Computed values

Sc13Hf15N29 (scandium hafnium nitride) in R3m was studied in r²SCAN+rVV10, where its cell volume V (hexagonal axes, Z = 3) equals 1966 Å³.

Within PET-OMAD-S (machine-learned potential), the K-Cd-Pb-Sn compound K4Cd2PbSn in Amm2 is found to have a cell volume V of 591.0 Å³, a number of formula units Z of 2 and a volume per atom of 36.94 Å³.

TaNbN2 (tantalum niobium nitride) in C2/m was studied in DFT-PBEsol, where its cell volume V (16 atoms) equals 166.9 Å³.

Ca2CuAlSi2 (calcium copper aluminum silicide) in Pmmn was studied in DFT-PBE, where its cell volume V (Z = 2) equals 255.0 Å³.

Within r²SCAN+rVV10, C5H13ClN2O in P21 is found to have a cell volume V of 368.7 Å³, a number of formula units Z of 2 and a volume per atom of 8.380 Å³.

HfZrTi2S8 (hafnium zirconium titanium sulfide) in P422 was studied in DFT-PBEsol, where its cell volume V (12 atoms) equals 227.3 Å³.

Within PET-OMat-S (machine-learned potential), the Mn-Co-Ga compound MnCo3Ga2 in P4/mmm is found to have a cell volume V (Z = 1) of 70.98 Å³ and a volume per atom of 11.83 Å³.

TlCaVO4 in Pnma was studied in DFT-r2SCAN, where its cell volume V equals 413.6 Å³ and its number of atoms in the cell equals 28.

Within DFT-r2SCAN, the Pd-Hg compound Pd3Hg in I4/mmm is found to have a cell volume V (8 atoms) of 129.0 Å³.

Within DFT-r2SCAN, Cr2Se3 in C2/m is found to have a cell volume V (20 atoms) of 400.4 Å³ and a volume per atom of 20.02 Å³.

delafossite AgFeO2 in R-3m was studied in r²SCAN+U, where its cell volume V (hexagonal axes, 12 atoms) equals 149.9 Å³.

InCrO3 in Pnma was studied in DFT-r2SCAN, where its cell volume V (20 atoms) equals 209.8 Å³.

Within DFT-PBEsol, SnO2 (tin oxide) in I-42d is found to have a cell volume V (Z = 4) of 264.9 Å³.

the Mg-Pb compound MgPb in C2/m was studied in DFT-PBEsol, where its cell volume V (Z = 4) equals 202.2 Å³.

Within DFT (LDA), LiYZn6P5 in I4mm is found to have a cell volume V of 435.5 Å³ and a number of atoms in the cell of 26.

Within DFT (LDA), rock-salt CaO in Fm-3m is found to have a cell volume V of 104.3 Å³ and a number of atoms in the cell of 8.